| Crystal | Space group | Method | Result |
|---|---|---|---|
| Cd5Se2Te4Zn | Cm | Stillinger-Weber (force field) | unit cell volume 739.2 Å³; number of formula units Z 2 |
| N3Sc2Y | C2/m | r2SCAN | unit cell volume (Z = 4) 299.5 Å³; volume per atom 12.48 Å³ |
| beta-GaHO2 | Pmn2_1 | MACE-MPA-0 (machine-learned potential) | unit cell volume 65.71 Å³; number of formula units Z 2; volume per atom 8.214 Å³ |
| Al2LaO6Y | I-42m | SevenNet-0 (machine-learned potential) | unit cell volume 215.0 Å³; number of atoms in the cell 20; volume per atom 10.75 Å³ |
| Al2AsGa2N3 | P3m1 | LDA | unit cell volume 103.8 Å³; number of atoms in the cell 8; volume per atom 12.97 Å³ |
| CdHg3STe3 | Amm2 | Stillinger-Weber (force field) | unit cell volume 501.6 Å³; number of formula units Z 2; volume per atom 31.35 Å³ |
| AuIn | Pnma | PBEsol | unit cell volume (Z = 4) 165.8 Å³; volume per atom 20.72 Å³ |
| LiBr | F-43m | r2SCAN+rVV10 | unit cell volume 195.6 Å³; number of atoms in the cell 8; volume per atom 24.45 Å³ |